Cu4TeSe3 (Pmn21) by DFT-r2SCAN → principal EFG component Vzz at the Te site -19.8 ×10²¹ V/m², EFG asymmetry parameter η at the Te site 0.04